## Gd₂Co₃Ga₉ [No. 63]
r2SCAN results
remark: the magnetic order is undecided
magnetic moment per atom: 0.00 μB per atom

## LiCaI3 [P21/m]
r²SCAN+rVV10 results
magnetic moment per atom: 0.00 μB per atom

## Nd₃NSe₃ [No. 62]
r²SCAN+D4 results
remark: 4f moments left out
magnetic moment per atom: 0.00 μB per atom

## Pd₆PtAu₃ [No. 55]
r2SCAN results
magnetic moment per atom: 0.15 μB per atom